{"formula": "Na2CdS2", "sg": "Iba2", "xc": "r²SCAN", "heat of formation [eV/atom]": -1.08}
{"formula": "D022 TiAl3", "case": "6 GPa", "xc": "PET-OMAD-S (machine-learned potential)", "remark": "without LO-TO splitting", "ω_max(Γ) [1/cm]": 363}
{"formula": "BaBe2Ge2O7", "sg": "Pmn21", "xc": "r²SCAN", "density [g cm⁻³]": 4.82, "ΔE vs. competing phases [meV atom⁻¹]": -31, "cohesion energy [eV/atom]": 5.64}
{"formula": "PbIr2Se3", "sg": "P21", "xc": "r²SCAN+rVV10", "incompressibility [GPa]": 140}
{"formula": "hexagonal AgCuAl2", "sg": "P-6m2", "xc": "LDA", "heat of formation [eV/atom]": -0.11}
{"formula": "tetragonal MnPtO4", "sg": "I4_1md", "xc": "a study of an altermagnet's splitting in HSE06 (with r²SCAN's k-mesh correction)", "remark": "from a coarse k-mesh", "mean AM spin splitting at the HSE06 level [eV]": 0.078}
{"formula": "tetragonal TiNbC2", "sg": "P4/mmm", "xc": "r²SCAN", "mean atomic volume [Å3/atom]": 10.7}
{"formula": "tetragonal Bi", "sg": "I4/mcm", "xc": "r²SCAN+rVV10", "total magnetic moment per atom [μB/atom]": 0.00}